| Compound | Symmetry | System | Method | Remark | Result |
|---|---|---|---|---|---|
| SnTi2 | P6_3/mmc | - | WC | - | C44 52.66 GPa; ν (Hill average) 0.287; isotropic aggregate VP 5.629 km/s; transverse wave speed cT in a polycrystalline solid 3.078 km/s; Debye temperature from elastic constants 390.4 K |
| SrAg3Ti4O12 | Im-3 | - | r²SCAN | - | electron effective mass 1.60 m_e |
| Bi2NaO6Ta | R3 | - | r²SCAN | - | cell parameter a 5.821 Å; c 14.64 Å |
| O6RhSr4 | R-3c | - | r²SCAN | - | calculated band gap Eg 0.11 eV |
| SrGeF | R-3m | +4.5% shear strain between [1-100] and [11-20] | PET-MAD-S 1.6 (machine-learned potential) | - | strain energy Es 5.292 meV per atom; shearing stress (τ) 1.758 GPa |
| AgCFeLa2 | P4/mmm | - | r²SCAN | - | electric field gradient Vzz at La -31.4 ×10²¹ V/m²; La-site field-gradient asymmetry parameter 0.06; size of the La NMR quadrupolar coupling CQ 157 MHz; highest nuclear quadrupole resonance frequency of lanthanum 33.5 MHz; electric field gradient Vzz at Fe -13.9 ×10²¹ V/m²; Fe-site field-gradient asymmetry parameter 0.00 |
| Ba2Pd6InSi | R-3m | - | r²SCAN | - | barium 5p occupation number per atom 6.0; barycentre of the filled part of the Ba 5p band referenced to the Fermi energy -13.81 eV; palladium 4d occupation number per atom 9.5; barycentre of the filled part of the Pd 4d band referenced to the Fermi energy -2.81 eV; indium 5s occupation number per atom 1.3; barycentre of the filled part of the In 5s band referenced to the Fermi energy -6.08 eV |
| B4BaRu4 | P4_2/n | - | r²SCAN | - | elastic stiffness constant C11 281 GPa; elastic stiffness constant C12 154 GPa; elastic stiffness constant C13 164 GPa; elastic stiffness constant C33 371 GPa; elastic stiffness constant C44 104 GPa; elastic stiffness constant C66 101 GPa |
| copper magnesium tin selenide (Cu2MgSnSe4) | P-42m | - | r2SCAN + spin-orbit coupling | The undoped crystal's own electrons and holes change the coefficient by 10 μV/K or more up to 10²⁰ per cm³ at 300 K, up to 10²¹ at 600 K and up to 10²¹ at 900 K, and the second set's often at heavier doping and lower temperature too. Those values, of which some even have their sign reversed, hang on the overlap, and on giving electrons and holes the same relaxation time. r2SCAN can close a real gap. HSE06 gives these bands a gap of 0.40 eV | intrinsic a-axis conductivity per unit relaxation time (σa/τ) at T = 300 K 5.4 ×10¹⁸ per Ω m s; intrinsic a-axis conductivity per unit relaxation time (σa/τ) at T = 600 K 8.3 ×10¹⁸ per Ω m s; intrinsic a-axis conductivity per unit relaxation time (σa/τ) at T = 900 K 12 ×10¹⁸ per Ω m s; ratio of c-axis electrical conductivity to relaxation time at 300 K without doping 4.4 ×10¹⁸ per Ω m s; ratio of c-axis electrical conductivity to relaxation time at 600 K without doping 7.0 ×10¹⁸ per Ω m s; ratio of c-axis electrical conductivity to relaxation time at 900 K without doping 11 ×10¹⁸ per Ω m s |
| (010) MgPt2Sn3Sr2 surface | Cm | 8.8 Å thick | vdW-DF3-opt1 | doubtful: it includes the strain energy of another functional's geometry | E_surf 1.03 J m⁻² |
| Ag4CuSc5 | P4/mmm | - | r²SCAN | - | ΔHf -0.26 eV per atom |
| CoSbS3 | Pnma | Sb on Co's site, in the growth that favours it most | r2SCAN with HSE06 band edges | further charges may be stable | midgap formation energy 0.66 eV |